Computed values

| Crystal | Space group | Theory | Remark | Result |
|---|---|---|---|---|
| RhPb | Pm-3m | r2SCAN+rVV10 | - | unit cell volume 36.86 Å³; number of atoms in the cell 2 |
| Hg1 Pb2 S1 Se2 | Imm2 | GGA-PBEsol | - | unit cell volume 306.8 Å³; number of formula units Z 2 |
| Cd2 Mg1 O4 Zn1 | R3m | GGA-PBEsol | - | volume of the unit cell (hexagonal axes) 334.8 Å³; number of atoms in the cell 24; volume per atom 13.95 Å³ |
| Cd1 Hg1 S1 Se1 | R3m | Stillinger-Weber (force field) | - | unit cell volume (hexagonal axes) 316.4 Å³; number of formula units Z 3 |
| rock-salt NaBr | Fm-3m | r2SCAN+D3(BJ) | - | volume of the unit cell (Z = 4) 204.6 Å³ |
| Co3SnSi | R-3m | r2SCAN meta-GGA | - | volume of the conventional unit cell (hexagonal axes, Z = 6) 420.3 Å³ |
| MgTe | P42/mnm | GGA-PBEsol | - | volume of the conventional unit cell (Z = 4) 278.8 Å³; volume per atom 34.85 Å³ |
| Co2 Gd2 Mn1 | Immm | MACE-MPA-0 (machine-learned potential) | - | volume of the unit cell (10 atoms) 185.5 Å³ |
| CsCl-type ScPd | - | revPBE+D3 | - | volume of the conventional unit cell 34.22 Å³; number of formula units Z 1 |
| Hf3 Se7 Sn1 Te1 | P3m1 | rev-vdW-DF2 | - | unit-cell volume (12 atoms) 312.0 Å³ |
| ordered Sc0.5Ga0.5N | P3m1 | RPBE | - | cell volume V (4 atoms) 54.55 Å³ |
| Co2 Dy1 Ge2 | I4/mmm | GGA-PBEsol | - | unit cell volume 151.8 Å³; number of atoms in the cell 10; volume per atom 15.18 Å³ |
| Co1 Cu2 | Fm-3m | GGA-PBEsol | - | unit cell volume (Z = 4) 160.3 Å³ |
| CaPdAl | Cmcm | r2SCAN meta-GGA | - | unit cell volume (Z = 4) 247.4 Å³ |
| In2AsN | P4/mmm | r2SCAN+SOC | - | unit-cell volume 72.46 Å³; number of formula units Z 1 |
| EuHf(SO4)3 | R3c | r2SCAN meta-GGA | - | cell volume V (hexagonal axes) 1669 Å³; number of atoms in the cell 102 |
| C9H7N3OS | P-1 | r2SCAN+D3(BJ) | - | conventional cell volume (42 atoms) 435.0 Å³; volume per atom 10.36 Å³ |
| As2 Co1 O6 | P-31m | r2SCAN meta-GGA | not the ground state | unit-cell volume (Z = 1) 88.84 Å³ |
| Ge1 Hf1 | Cmcm | GGA-PBEsol | - | unit cell volume (Z = 4) 142.1 Å³ |
| Cs1 Sc1 Se2 | C2/c | SevenNet-l3i5+D3(BJ) (machine-learned potential) | - | unit-cell volume (16 atoms) 614.4 Å³ |
| Au2 Ge2 La1 Zr1 | P-3m1 | optPBE-vdW | - | conventional cell volume 130.3 Å³; number of formula units Z 1 |
| AgNbO3 | Pbcm | RPBE | - | cell volume 529.6 Å³; number of atoms in the cell 40; volume per atom 13.24 Å³ |
| Al5 Cu5 O12 Si1 | Pm | r2SCAN+U+rVV10 | - | cell volume V 448.5 Å³; number of formula units Z 2 |
| Al1 Ba1 Si1 Sr1 Zn2 | P3m1 | r2SCAN+SOC | - | unit cell volume (6 atoms) 161.2 Å³ |